{"formula": "Lu3B5O12", "sg": "Pmna", "case": "Mg on Lu's site, site 8i at 0.14 0.0 0.31", "xc": "r2SCAN with HSE06 band edges", "remark": "further charges may be stable", "PL FWHM (300 K, electron capture, initial charge 0) [eV]": 0.85}
{"formula": "tetragonal LiGeBO₄", "sg": "I4̄, #82", "case": "Mn at the Li position", "xc": "r2SCAN with HSE06 band edges", "remark": "further charges may be stable", "PL FWHM (300 K, electron capture, initial charge +2) [eV]": 0.81}